Computed values

We ran r²SCAN on SrN3Cl in P2_1/m and found that its static dielectric constant is 8.0.

We ran r²SCAN on the (110) facet of MgHfZrAg in P4mm (slab thickness = 11.1 Å) and found that its mean distance to the nearest neighbour is 2.889 Å, its distance between the film's outermost nuclei is 9.063 Å and its shortest distance between two atoms is 2.775 Å.

When TaNbMo8 in P4/m (periodic 1/1 multilayer) is calculated with r²SCAN, the density of states within about 0.4 eV of the Fermi level is 0.495 states/eV per atom.

When Cu2ZrTeSeS in C2/m is calculated with HSE06+SOC, the undoped conductivity over relaxation time (best conducting, 600 K) is 0.015 ×10¹⁸ per Ω m s, the undoped conductivity over relaxation time (best conducting, 900 K) is 0.24 ×10¹⁸ per Ω m s, the undoped conductivity over relaxation time (second, 600 K) is 0.0040 ×10¹⁸ per Ω m s, the undoped conductivity over relaxation time (second, 900 K) is 0.066 ×10¹⁸ per Ω m s, the undoped conductivity over relaxation time (third, 600 K) is 0.0017 ×10¹⁸ per Ω m s and the undoped conductivity over relaxation time (third, 900 K) is 0.026 ×10¹⁸ per Ω m s.

When an interstitial N atom in zinc-blende GaAs in F-43m is calculated with r2SCAN with HSE06 band edges, the unpaired electrons (charge +1) is 0.00, the unpaired electrons (charge 0) is 1 and the unpaired electrons (charge -1) is 0.00.

When C4H4Li2O6 in P2_1/c is calculated with r2SCAN+rVV10, the field gradient Vzz (Li) is 0.061 ×10²¹ V/m², the field gradient's asymmetry (Li) is 0.67, the quadrupole coupling size (Li) is 0.059 MHz and the highest NQR line (Li) is 0.032 MHz.

We ran r2SCAN+rVV10 on CsSrDyCl6 in P312 and found that its electron density of states mass is 8.1 m_e, its effective density of conduction states at 300 K is 5.7e+20 per cm³, its distance to the next conduction band is 0.00 eV, its hole mass is 11 m_e, its hole density of states mass is 11 m_e and its effective density of valence states at 300 K is 8.9e+20 per cm³.

We ran r²SCAN on Na2Ga2GeSn in P-6m2 and found that its calculated band gap is 0.00 eV.